cubic Au3LiTe4Zr (P-43m) by HSE06 => calculated VBM–CBM gap 1.65 eV
orthorhombic NbNi2 (Cmcm) by HSE06 => calculated VBM–CBM gap 0.00 eV
tetragonal BiGa2Sb (I-42d) by HSE06 => calculated VBM–CBM gap 0.00 eV
orthorhombic AlCrO4Zn (Imma) by HSE06 => calculated VBM–CBM gap 5.00 eV
tetragonal potassium metaniobate (P4mm), +1.8% shear strain between [110] and [001] by HSE06 => calculated VBM–CBM gap 3.34 eV
hexagonal AsMnRu (P-62m) by r2SCAN => calculated VBM–CBM gap 0.00 eV
tetragonal Ga2RuZn (P4/mmm) by r2SCAN (remark: doubtful: it relaxed to a cell whose proportions differ from the given one's by over 8%) => calculated VBM–CBM gap 0.00 eV
monoclinic AgCuSe4Y2 (Pm), -2.4% biaxial strain in the (001) plane by PBEsol => calculated VBM–CBM gap 1.12 eV